Simulation summary

## BaGa2MgPd2 (#164)
r2SCAN results
formation energy: -0.69 eV/atom

## Co5Rh4 (#139)
r2SCAN results
formation energy: 0.02 eV/atom

## TiCr2Pt9 (P4/mmm)
HSE06 results
formation energy: -0.60 eV/atom

## AuCoPSr2 (#123)
PET-OMat-S (machine-learned potential) results
formation energy: -0.48 eV/atom

## Ag2Cl6Ti (#148)
PET-MAD-S 1.6+D3(BJ) (machine-learned potential) results
formation energy: -1.32 eV/atom

## Ta6CrMo5 (Immm)
PBEsol results
formation energy: -0.15 eV/atom

## A15 V3Ga (Pm-3n)
PBE results
formation energy: -0.17 eV/atom

## Al4Au4Mg3 (#71)
r2SCAN results
formation energy: -0.46 eV/atom

## Bi6UO12 (R-3)
r2SCAN results
formation energy: -1.74 eV/atom

## GaO12RhW2Y2 (#4)
r2SCAN results
formation energy: -2.60 eV/atom

## Ga2Pd9Ta (#123)
r2SCAN results
formation energy: -0.51 eV/atom

## AuLaSnSr (#216)
r2SCAN results
formation energy: -0.83 eV/atom

## CaNb4O8Sr2Te (#11)
r2SCAN results
formation energy: -2.77 eV/atom

## ScAuAl (P-62m)
optPBE-vdW results
formation energy: -0.78 eV/atom

## Hf3Pd2Ru (#123)
LDA results
remark: doubtful: it includes the strain energy of another functional's geometry
formation energy: -0.69 eV/atom

## InAlNSb (P21/m)
mBEEF results
remark: doubtful: it includes the strain energy of another functional's geometry
formation energy: -0.30 eV/atom

## CuRh3Y2 (#166)
HSE06 results
remark: doubtful: it includes the strain energy of another functional's geometry
formation energy: -0.73 eV/atom

## CuF2Hf (#81)
r2SCAN results
formation energy: -2.50 eV/atom

## La4Co4Ga (C2/m)
r2SCAN results
formation energy: -0.12 eV/atom

## Sn2GeSiN4 (I-42m)
LDA results
remark: doubtful: it includes the strain energy of another functional's geometry
formation energy: -0.11 eV/atom

## Ca2Au7 (Cmcm)
r2SCAN results
formation energy: -0.57 eV/atom

## Au3Fe4Pt2 (#44)
PET-OMat-S (machine-learned potential) results
formation energy: 0.01 eV/atom

## TlPb2Se3 (P-3m1)
r²SCAN+rVV10 results
formation energy: -0.53 eV/atom

## Ag2CaNi2Si4Sr (#21)
HSE06 results
formation energy: -0.30 eV/atom